DFT results

At the r2SCAN+rVV10 level, orthorhombic Hg₂CdS₃ [Cmc2₁] shows a hole effective mass along b of 0.86 m0, a m*h,a of 0.88 m0 and an effective hole mass along the crystallographic c axis of 1.3 m0. According to r2SCAN+rVV10, C12H14ClN5O2S [P-1] has a size of the Cl NMR quadrupolar coupling CQ of 67.4 MHz and a highest zero-field quadrupole resonance frequency of the Cl nuclei of 33.7 MHz. At the r2SCAN+U and HSE06 level, CaMn2O6 [C2/m] shows a total (electronic + ionic) dielectric constant of 14.9. At the PBEsol level, orthorhombic MgZn₃O₂S₂ [Pmm2] shows a highest Gamma-point phonon wavenumber of the calculated cell of 564.6 cm⁻¹.